First-principles data

Crystal & Symmetry & Theory & Remark & Result \\
\hline
Pb3SrO4 & Pm-3m & SevenNet-l3i5 (machine-learned potential) & - & unit-cell volume (Z = 1) 143.6 Å³; volume per atom 17.95 Å³ \\
Ag$_{2}$PS$_{3}$ & P312 & r2SCAN+D4 & - & unit cell volume (12 atoms) 255.4 Å³; volume per atom 21.28 Å³ \\
Nb$_{4}$S$_{5}$Se$_{3}$ & P3m1 & GFN1-xTB (tight binding) & - & unit-cell volume 197.8 Å³; number of atoms in the cell 12 \\
TiHfBa$_{2}$O$_{6}$ & P4/mmm & PBEsol & doubtful: the cells may differ in a second way, such as a distortion that only some of them made, so their differences needn't come from the stated change & volume of the conventional unit cell 135.5 Å³; number of formula units Z 1 \\